{"formula": "Pr2CuSn4", "sg": "No. 62", "case": "wavelength: 633, thickness: 10", "xc": "GGA-PBEsol", "mean absorption of a small sphere in water from 400 to 700 nm [μm² per μm³]": 14.0, "mean absorption of a small sphere in water from 700 to 1350 nm [μm² per μm³]": 4.6, "mean ε2 of the transitions between bands from 800 to 2500 nm": 43.6}